Calculated properties

Ga2Hf2O7 [C2/m]; HSE; unit cell volume: 275.4 Å³; number of atoms in the cell: 22
Sc2CH2 [#164]; HSE; unit cell volume (5 atoms): 53.69 Å³
NaBa3SbO6 [R-3c]; r²SCAN; unit cell volume (hexagonal axes): 1095 Å³; number of atoms in the cell: 66
ZrSnO4 [C2/m]; GGA-PBEsol; unit cell volume (24 atoms): 347.3 Å³; volume per atom: 14.47 Å³
O4SnSr2 [#11]; r2SCAN+rVV10; unit cell volume: 244.4 Å³; number of formula units Z: 2
BaV3O8 [P21/m]; r2SCAN+U; unit cell volume: 323.5 Å³; number of atoms in the cell: 24
GeMg24Ni3O32Zn4 [#139]; r2SCAN+U; unit cell volume (128 atoms): 1213 Å³
Ca2HfSe4 [#139]; GGA-PBEsol; unit cell volume (Z = 2): 380.0 Å³
Cu2NiSn [#216]; PET-OMat-S (machine-learned potential); unit cell volume (Z = 4): 221.4 Å³
Cd6S4SeTe [#5]; PET-OMAD-S+D3(BJ) (machine-learned potential); unit cell volume (24 atoms): 494.1 Å³
CoMo2NiPt3 [#107]; r²SCAN; unit cell volume: 196.0 Å³; number of formula units Z: 2
CrCoNi2 [P4/mmm]; PET-OMat-S (machine-learned potential); unit cell volume (Z = 1): 43.67 Å³
Ca3N3Os [#63]; r²SCAN; unit cell volume: 437.4 Å³; number of atoms in the cell: 28
Ag2GaInO4 [#164]; MACE-MPA-0 (machine-learned potential); unit cell volume (8 atoms): 111.8 Å³
AgO6ScTi2 [#121]; GGA-PBE; unit cell volume: 221.2 Å³; number of formula units Z: 2; volume per atom: 11.06 Å³
LiBC5 [Amm2]; PET-MAD-S 1.6 (machine-learned potential); unit cell volume: 123.4 Å³; number of formula units Z: 2